First-principles data

rigid-ion Morse (force field) run on TiSiO4 (Pmn21, No. 31) finished: volume of the conventional unit cell (12 atoms) = 112.5 Å³
PBE+D3(BJ) run on α-SnO (P4/nmm) finished: unit-cell volume = 69.91 Å³, number of formula units Z = 2